Simulation summary

We ran r2SCAN+rVV10 on GaY8Te4Se3 (space group R-3m) and found that its formation energy is -1.69 eV per atom.

When ScGaN2 (space group P4/nmm) is calculated with r²SCAN, the formation energy is -1.16 eV per atom.

We ran PET-MAD-S 1.6 (machine-learned potential) on PtRh4Ti5 (space group P4/mmm) and found that its formation energy is -0.82 eV per atom.

We ran PBEsol on TaLuS4 (space group P2/c) and found that its formation energy is -1.35 eV per atom.

We ran HSE06 on Ga3Cu3Rh (space group P63/m) (remark: doubtful: it includes the strain energy of another functional's geometry) and found that its formation energy is -0.32 eV per atom.

When La4Te3S (space group R-3m) is calculated with r2SCAN+rVV10, the formation energy is -1.98 eV per atom.

We ran r²SCAN on Cu2Mg5Ca (space group Immm) and found that its formation energy is -0.05 eV per atom.

We ran r2SCAN+rVV10 on ScS2H (space group Cmc21) and found that its formation energy is -1.42 eV per atom.

When PdCoMn2 (space group Fm-3m) is calculated with r²SCAN, the formation energy is -0.24 eV per atom.

We ran HSE06+D3(BJ) on a sheet of W2Mo3S6Se4 (space group Cm) (1 layer) (remark: doubtful: it includes the strain energy of another functional's geometry) and found that its formation energy is -0.76 eV per atom.

We ran OFR2 on Al4PAsSb2 (space group Amm2) and found that its formation energy is -0.35 eV per atom.

We ran r2SCAN+rVV10 on TiRuTeO7 (space group C2221) and found that its formation energy is -1.75 eV per atom.

We ran r²SCAN on In2Pd9Y (space group P4/mmm) and found that its formation energy is -0.61 eV per atom.

We ran PET-OMat-S (machine-learned potential) on FeRh3Ni3 (space group I4mm) and found that its formation energy is 0.03 eV per atom.

We ran r²SCAN on ZnCd2I6 (space group Cm) and found that its formation energy is -0.67 eV per atom.

When a random alloy of CdSn0.367Si0.633P2 (space group I-42d) is calculated with r2SCAN+rVV10, the formation energy is -0.23 eV per atom.

When MnLi2F5 (space group C2/c) is calculated with r2SCAN+U, the formation energy is -3.00 eV per atom.

When NaPaF5 (space group C2/c) is calculated with r²SCAN, the formation energy is -3.79 eV per atom.

We ran PBEsol on Ti2VCN2 (space group Cm) and found that its formation energy is -1.05 eV per atom.

When PdTa2Se4S2 (space group C2/m) is calculated with r2SCAN+rVV10, the formation energy is -0.85 eV per atom.

When SnCu2MgTe4 (space group I-4) is calculated with PET-MAD-S 1.6 (machine-learned potential), the formation energy is -0.40 eV per atom.

When Mn2CoPo (space group P4/nmm) is calculated with r²SCAN, the formation energy is -0.14 eV per atom.

When OsAl2 (space group I4/mmm) is calculated with optB86b-vdW, the formation energy is -0.54 eV per atom.

When BaSb2O6 (space group P-31m) is calculated with r²SCAN, the formation energy is -2.15 eV per atom.

When ScPb2NbO6 (space group Amm2) is calculated with MACE-MPA-0 (machine-learned potential), the formation energy is -2.41 eV per atom.

When MgSm2O4 (space group Pbam) is calculated with r2SCANh, the formation energy is -3.40 eV per atom.

We ran OFR2 on Sn2AuSb3 (space group Cm) (Cm order) (remark: doubtful: it includes the strain energy of another functional's geometry) and found that its formation energy is 0.03 eV per atom.

When ZnPtSc3 (space group Cmcm) is calculated with r²SCAN, the formation energy is -0.70 eV per atom.

We ran AM05 on SrNbO3 (space group I4/mcm) (remark: doubtful: it includes the strain energy of another functional's geometry) and found that its formation energy is -3.05 eV per atom.

When Ag2Ba2Te2Se (space group C2/m) is calculated with HSE06, the formation energy is -1.28 eV per atom.

We ran r²SCAN on Ta3ULi2N6 (space group C2/m) and found that its formation energy is -1.36 eV per atom.

We ran r2SCAN+U on Cu5Mn2O18P4 (space group C2) and found that its formation energy is -1.88 eV per atom.